DFT results

## Ru₃OsTa₄ [C2, monoclinic]
DFT (r2SCAN) results
unit cell volume: 255.8 Å³
number of formula units Z: 2

## BiIn₂Ni₄Ti₄Sb [I4̄, tetragonal]
r2SCAN+rVV10 results
unit cell volume: 414.9 Å³
number of formula units Z: 2

## BiTeS [C2/m, monoclinic]
DFT (LDA) results
unit cell volume: 350.7 Å³
number of formula units Z: 4

## Zn₃HgS₃Te [P3m1, trigonal]
BEEF-vdW results
unit cell volume: 197.1 Å³
number of formula units Z: 1
volume per atom: 24.64 Å³

## Fe₂O₂F [C2/c, monoclinic]
DFT (r2SCAN) results
unit cell volume: 216.6 Å³
number of formula units Z: 4
volume per atom: 10.83 Å³

## Sn3SiO8 [C2/m]
DFT (PBEsol) results
unit cell volume (24 atoms): 263.3 Å³

## Hf₃Zr₃N₈ [Imm2, orthorhombic]
PET-OMAD-S (machine-learned potential) results
unit cell volume: 367.6 Å³
number of formula units Z: 2

## Bi₂Ag₃CuO₈ [P1̄, triclinic]
DFT (PBEsol) results
unit cell volume (Z = 1): 178.0 Å³
volume per atom: 12.71 Å³